Simulation summary

Within r²SCAN with HSE06 band edges, the point defect W_Ta in Pd3Se8Ta2 [Pbam, No. 55] (growth conditions giving the lowest defect formation energy) is found to have a midgap formation energy of 0.39 eV. BaCoGaZn2 [P4/mmm, No. 123] was studied in DFT-r2SCAN, where its B_0 equals 63 GPa. Within r²SCAN+rVV10, the cesium magnesium tribromide(10-10) surface [P63/mmc, No. 194] (terminated by CsBr over 2 Br) is found to have an isotropic surface stress f (tensile positive) of 0.0 N/m. Within r²SCAN+rVV10, amorphous Hf53Ta25Si22 oxide (remark: a learned potential made the glass) is found to have a material density of 7.293 g/cm3, an elastic modulus (E) of 107.979 GPa, an average number of nearest neighbors per cation of 5.646, an average bond length d_avg of 1.994 Å and a formation energy per atom of -3.346 eV per atom. Br6CaHf [P-31m, No. 162] was studied in r²SCAN+rVV10, where its effective hole mass parallel to the ab plane equals 1.9 m0 and its hole eff. mass (c direction) equals 6.2 m0. The point defect N_Se in CsErSe3Zn [Cmcm, No. 63] (4c site (0, 0.95, 0.25)) was studied in r²SCAN+rVV10 with HSE06 band edges (remark: further charges may be stable; 4f levels left out), where its (1−/0) defect level above the top of the valence band equals 0.43 eV and its (1−/0) defect level below the bottom of the conduction band equals 2.62 eV. Within r²SCAN + spin-orbit coupling, holes in YBiTeO6 [P-31c] is found to have a thermopower S with 1e+18 carriers/cm³ at 900 K of 590 uV/K, a thermopower S with 1e+19 carriers/cm³ at 900 K of 393 uV/K, a thermopower S with 1e+20 carriers/cm³ at 900 K of 212 uV/K and a thermopower S with 1e+21 carriers/cm³ at 900 K of 92 uV/K. Within DFT-r2SCAN, FePd on amorphous SiO2 (remark: a learned potential made the glass) is found to have a metal gate effective work function of 4.475 eV, a vacuum work function of the separated metal slab of 4.604 eV and an ideal work of separation with unrelaxed surfaces of 0.540 J/m^2. Within DFT-r2SCAN, C2CuInZr4 [P-6m2, No. 187] is found to have an In 5p electron count per atom (filled states) of 2.3, a centroid of the occupied In 5p PDOS (E_F = 0) of -2.27 eV, a C 2p electron count per atom (filled states) of 3.3 and a centroid of the occupied C 2p PDOS (E_F = 0) of -3.28 eV. RuScZr [Cmcm, No. 63] was studied in DFT-r2SCAN, where its maximum ρλ over the transport axes equals 18.6 ×10⁻¹⁶ Ω m². Al4AsB2P5 [P3m1, No. 156] (ε_biax = -0.75% in the (0001) plane) was studied in DFT-r2SCAN, where its calculated electronic band gap equals 0.85 eV. Within DFT-r2SCAN, Al8Cu6Mg [R-3, No. 148] is found to have an elastic constant C15 of -16.8 GPa.